Computed values

Ag2BeGeS4 [I-4, No. 82] | r2SCAN meta-GGA | unit cell volume (16 atoms) 316.2 Å³
TiVSi2C4 [Pm, No. 6] | r2SCAN-L | cell volume V (8 atoms) 90.44 Å³ | volume per atom 11.30 Å³
MgPb2SSe2 [P-3m1] | DFT (PBEsol) | unit cell volume (Z = 1) 148.9 Å³
YAg [Cmcm, No. 63] | DFT (PBEsol) | unit-cell volume 189.7 Å³ | number of formula units Z 4
Ga2NAs [Pmn21] | DFT (PBEsol) | unit cell volume (Z = 2) 129.5 Å³
La2Pd2In [P4/mbm, No. 127] | r2SCAN meta-GGA | cell volume (10 atoms) 248.7 Å³
MgNi2B2 [I4/mmm, No. 139] | MACE-MPA-0 (machine-learned potential) | volume of the unit cell (Z = 2) 98.49 Å³ | volume per atom 9.849 Å³
Bi2GeO4(SO4) [I-4, No. 82] | HSE06 hybrid DFT | unit-cell volume (24 atoms) 296.4 Å³